Simulation summary

## Ti with P in solid solution
r2SCAN results
stacking-fault energy slope: -33.573 mJ/m² per at.%
SF energy of the undoped metal: 349.498 mJ/m²
excess volume per solute atom: -9.820 Å3